Crystal & Space group & Functional & Result & experiment \\
\hline
BiCoSbO6 & P42nm, No. 102 & r²SCAN+U & E_hull 55 meV/atom; Fermi-level density of states 0.02 per eV per atom; bare electronic specific heat coefficient γ 0.54 mJ/(mol K²); calculated density 7.45 g cm⁻³; E_form (SOC) -1.303 eV atom⁻¹ & - \\
Mg2NiPd & P4/mmm, No. 123 & DFT-r2SCAN & E_hull 52 meV/atom; cohesion energy 3.43 eV atom⁻¹; Fermi-level density of states 0.29 per eV per atom; bare electronic specific heat coefficient γ 2.72 mJ/(mol K²); calculated density 6.02 g cm⁻³ & - \\
Ti3Rh5 & Cmmm & DFT-r2SCAN & E_hull 17 meV/atom; cohesion energy 5.98 eV atom⁻¹; Fermi-level density of states 0.50 per eV per atom; bare electronic specific heat coefficient γ 9.52 mJ/(mol K²); calculated density 9.51 g cm⁻³ & - \\
Sr2Ni7 & R-3m & DFT-r2SCAN & E_hull 64 meV/atom; cohesion energy 3.98 eV atom⁻¹; Fermi-level density of states 0.73 per eV per atom; bare electronic specific heat coefficient γ 15.48 mJ/(mol K²); calculated density 7.22 g cm⁻³ & - \\
Mg5PdIn4 & P4/mmm, No. 123 & DFT-r2SCAN & E_hull 11 meV/atom; cohesion energy 2.48 eV atom⁻¹; Fermi-level density of states 0.38 per eV per atom; bare electronic specific heat coefficient γ 9.0 mJ/(mol K²); calculated density 5.38 g cm⁻³ & - \\
La6ScMg & P4/mmm, No. 123 & DFT-r2SCAN & E_hull 40 meV/atom; cohesion energy 3.67 eV atom⁻¹; Fermi-level density of states 1.20 per eV per atom; bare electronic specific heat coefficient γ 22.64 mJ/(mol K²); calculated density 5.42 g cm⁻³ & - \\
Y2Ni9In & Cmmm, No. 65 & DFT-r2SCAN & E_hull 43 meV/atom; cohesion energy 4.66 eV atom⁻¹; Fermi-level density of states 0.72 per eV per atom; bare electronic specific heat coefficient γ 20.4 mJ/(mol K²); calculated density 8.03 g cm⁻³ & - \\
CoRh5 & P4/mmm, No. 123 & DFT-r2SCAN & E_hull 28 meV/atom; cohesion energy 5.30 eV atom⁻¹; Fermi-level density of states 1.15 per eV per atom; bare electronic specific heat coefficient γ 16.32 mJ/(mol K²); calculated density 11.89 g cm⁻³ & - \\
Ba2Ag4Bi3Sb & P-4m2 & r²SCAN+rVV10 & E_hull 42 meV/atom; cohesion energy 3.24 eV atom⁻¹; Fermi-level density of states 0.34 per eV per atom; bare electronic specific heat coefficient γ 8.0 mJ/(mol K²); calculated density 8.53 g cm⁻³; E_form (SOC) -0.473 eV atom⁻¹ & - \\
Nb5Si2Sb & I4/mcm & DFT-r2SCAN & E_hull 16 meV/atom; cohesion energy 6.11 eV atom⁻¹; Fermi-level density of states 0.49 per eV per atom; bare electronic specific heat coefficient γ 9.28 mJ/(mol K²); calculated density 7.78 g cm⁻³; E_form (SOC) -0.605 eV atom⁻¹ & - \\
filled skutterudite YbFe4Sb12 & - & DFT-r2SCAN & E_hull 53 meV/atom; cohesion energy 3.09 eV atom⁻¹; Fermi-level density of states 0.33 per eV per atom; bare electronic specific heat coefficient γ 13.1 mJ/(mol K²); calculated density 7.96 g cm⁻³; E_form (SOC) -0.076 eV atom⁻¹ & Sommerfeld coefficient = 75 mJ/(mol K²) (filled skutterudite, polycrystal, approximate, fit from 5 to 15 K; rises at lower temperature, specific heat) \\
TiFe6Ga & P4/mmm & DFT-r2SCAN & E_hull 67 meV/atom; cohesion energy 4.52 eV atom⁻¹; Fermi-level density of states 0.43 per eV per atom; bare electronic specific heat coefficient γ 8.16 mJ/(mol K²); calculated density 7.60 g cm⁻³ & - \\
Hf3Ni12Zn & P4/mmm, No. 123 & DFT-r2SCAN & E_hull 17 meV/atom; cohesion energy 5.17 eV atom⁻¹; Fermi-level density of states 0.26 per eV per atom; bare electronic specific heat coefficient γ 9.8 mJ/(mol K²); calculated density 11.11 g cm⁻³; E_form (SOC) -0.396 eV atom⁻¹ & - \\
CrMnRh4Al2 & P4/mmm, No. 123 & DFT-r2SCAN & E_hull 9 meV/atom; cohesion energy 5.21 eV atom⁻¹; Fermi-level density of states 0.34 per eV per atom; bare electronic specific heat coefficient γ 6.48 mJ/(mol K²); calculated density 8.77 g cm⁻³ & - \\
Pd5AuAl6 & Cmmm, No. 65 & DFT-r2SCAN & E_hull 46 meV/atom; cohesion energy 4.59 eV atom⁻¹; Fermi-level density of states 0.27 per eV per atom; bare electronic specific heat coefficient γ 7.6 mJ/(mol K²); calculated density 8.51 g cm⁻³; E_form (SOC) -0.800 eV atom⁻¹ & - \\
Ba2PdAu3 & Pmm2, No. 25 & DFT-r2SCAN & E_hull 18 meV/atom; cohesion energy 3.83 eV atom⁻¹; Fermi-level density of states 0.33 per eV per atom; bare electronic specific heat coefficient γ 4.74 mJ/(mol K²); calculated density 9.65 g cm⁻³; E_form (SOC) -0.743 eV atom⁻¹ & - \\
RuCu4Zn5 & Pmmm & DFT-r2SCAN & E_hull 44 meV/atom; cohesion energy 3.00 eV atom⁻¹; Fermi-level density of states 0.24 per eV per atom; bare electronic specific heat coefficient γ 5.6 mJ/(mol K²); calculated density 8.96 g cm⁻³ & - \\
Fe3CoSi4 & R3, No. 146 & DFT-r2SCAN & E_hull 0.0 meV/atom; cohesion energy 5.01 eV atom⁻¹; Fermi-level density of states 0.40 per eV per atom; bare electronic specific heat coefficient γ 7.60 mJ/(mol K²); calculated density 6.52 g cm⁻³ & - \\
Pd4BiSe & Imma, No. 74 & DFT-r2SCAN & E_hull 75 meV/atom; cohesion energy 3.75 eV atom⁻¹; Fermi-level density of states 0.38 per eV per atom; bare electronic specific heat coefficient γ 5.34 mJ/(mol K²); calculated density 11.06 g cm⁻³; E_form (SOC) -0.182 eV atom⁻¹ & - \\
Sc3RhIn2GaGe2 & Amm2, No. 38 & DFT-r2SCAN & E_hull 30 meV/atom; cohesion energy 4.40 eV atom⁻¹; Fermi-level density of states 0.31 per eV per atom; bare electronic specific heat coefficient γ 6.57 mJ/(mol K²); calculated density 6.65 g cm⁻³ & - \\
YRhGe & P-62m & DFT-r2SCAN & E_hull 30 meV/atom; cohesion energy 5.50 eV atom⁻¹; Fermi-level density of states 0.30 per eV per atom; bare electronic specific heat coefficient γ 2.16 mJ/(mol K²); calculated density 7.91 g cm⁻³ & - \\
BaTbMn2O6 & P21/c, No. 14 & r²SCAN+U & E_hull 51 meV/atom; Fermi-level density of states 0.12 per eV per atom; bare electronic specific heat coefficient γ 2.8 mJ/(mol K²); calculated density 7.16 g cm⁻³; total magnetization excluding 4f moments 7 μB per formula unit & - \\
SnGe3 & P-4m2, No. 115 & DFT-r2SCAN & E_hull 48 meV/atom; cohesion energy 3.68 eV atom⁻¹; Fermi-level density of states 0.02 per eV per atom; bare electronic specific heat coefficient γ 0.24 mJ/(mol K²); calculated density 5.42 g cm⁻³; E_form (SOC) 0.048 eV atom⁻¹ & - \\
Mg2Ni2Cu & P4/mbm, No. 127 & DFT-r2SCAN & E_hull 97 meV/atom; cohesion energy 3.37 eV atom⁻¹; Fermi-level density of states 0.25 per eV per atom; bare electronic specific heat coefficient γ 3.00 mJ/(mol K²); calculated density 5.35 g cm⁻³ & - \\
Ca2RhGa6 & C2/m, No. 12 & DFT-r2SCAN & E_hull 69 meV/atom; cohesion energy 3.50 eV atom⁻¹; Fermi-level density of states 0.24 per eV per atom; bare electronic specific heat coefficient γ 5.13 mJ/(mol K²); calculated density 5.93 g cm⁻³ & - \\
CrTa2SeS5 & Cm & r²SCAN+rVV10 & E_hull 72 meV/atom; cohesion energy 5.30 eV atom⁻¹; Fermi-level density of states 0.39 per eV per atom; bare electronic specific heat coefficient γ 8.19 mJ/(mol K²); calculated density 6.17 g cm⁻³; E_form (SOC) -1.019 eV atom⁻¹ & - \\
Ba3Ir4Ge16 & I4/mmm, No. 139 & DFT-r2SCAN & E_hull 15 meV/atom; cohesion energy 4.59 eV atom⁻¹; Fermi-level density of states 0.48 per eV per atom; bare electronic specific heat coefficient γ 26.0 mJ/(mol K²); calculated density 8.09 g cm⁻³; E_form (SOC) -0.382 eV atom⁻¹ & - \\
Fe7Ni3 & C2/m, No. 12 & DFT-r2SCAN & E_hull 39 meV/atom; cohesion energy 4.70 eV atom⁻¹; Fermi-level density of states 0.68 per eV per atom; bare electronic specific heat coefficient γ 16.0 mJ/(mol K²); calculated density 8.17 g cm⁻³ & - \\
Hf3Cu2Al4 & C2/m, No. 12 & DFT-r2SCAN & E_hull 57 meV/atom; cohesion energy 5.01 eV atom⁻¹; Fermi-level density of states 0.40 per eV per atom; bare electronic specific heat coefficient γ 8.55 mJ/(mol K²); calculated density 8.54 g cm⁻³; E_form (SOC) -0.424 eV atom⁻¹ & - \\
Li2AgPb & F-43m, No. 216 & DFT-r2SCAN & E_hull 0.0 meV/atom; cohesion energy 2.51 eV atom⁻¹; Fermi-level density of states 0.26 per eV per atom; bare electronic specific heat coefficient γ 2.48 mJ/(mol K²); calculated density 7.30 g cm⁻³; E_form (SOC) -0.305 eV atom⁻¹ & - \\
Ta3S4 & C2/m & DFT-r2SCAN & E_hull 85 meV/atom; cohesion energy 6.18 eV atom⁻¹; Fermi-level density of states 0.41 per eV per atom; bare electronic specific heat coefficient γ 6.72 mJ/(mol K²); calculated density 9.13 g cm⁻³; E_form (SOC) -1.078 eV atom⁻¹ & - \\
NiPtGeO6 & P-31c, No. 163 & r²SCAN+U & E_hull 113 meV/atom; Fermi-level density of states 0.27 per eV per atom; bare electronic specific heat coefficient γ 5.76 mJ/(mol K²); calculated density 7.60 g cm⁻³; E_form (SOC) -1.077 eV atom⁻¹ & - \\